Computed values

formula  space group  theory  result
monoclinic SrSn3S4  Pm, no. 6  PBEsol, with HSE06's band energies  relative contribution of acoustic modes to the resistivity of holes, to the nearest 5% 10 %; hole momentum relaxation time 18 fs; hole mobility μh along the most favorable axis, calculated with full matrix elements 110 cm²/(V s); magnitude of the Seebeck coefficient at a hole concentration of 10¹⁸ cm⁻³ in that model 430 μV/K; hole DOS effective mass from the HSE06 band structure 0.78 mₑ; hole weighted mobility μw (mobility × DOS mass^(3/2)) 55 cm²/(V s)
KSbO3  R-3  PBEsol, with HSE06's band energies  relative contribution of acoustic modes to the resistivity of holes, to the nearest 5% 5 %; hole momentum relaxation time 2 fs; c-axis hole mobility (tetragonal, trigonal or hexagonal crystal) 0.0 cm²/(V s); hole mobility μh along the most favorable axis, calculated with full matrix elements 1 cm²/(V s); magnitude of the Seebeck coefficient at a hole concentration of 10¹⁸ cm⁻³ in that model 800 μV/K; hole DOS effective mass from the HSE06 band structure 20.87 mₑ